At the r²SCAN level, wurtzite BeO (P63mc, #186) shows an implicit (volume expansion) part of the temperature derivative of the energy gap at 300 K of -0.18 meV/K, a lattice expansion contribution to the zero-point renormalization of the band gap of -172 meV and a thermal expansion contribution to the band gap renormalization at 300 K (including zero-point expansion) of -191 meV.
At the r²SCAN level, NaCl-type MgSe shows a constant-volume temperature coefficient of the bandgap at 300 K of -0.36 meV/K, an explicit (electron-phonon) part of the zero-point shift of E_g of -135 meV and a phonon-induced band gap shift at 300 K (fixed lattice, including zero-point motion) of -197 meV.
At the r²SCAN level, Hf2TiO6 (P42/mnm) shows an implicit (volume expansion) part of the temperature derivative of the energy gap at 300 K of -0.05 meV/K, a lattice expansion contribution to the zero-point renormalization of the band gap of -25 meV and a thermal expansion contribution to the band gap renormalization at 300 K (including zero-point expansion) of -32 meV.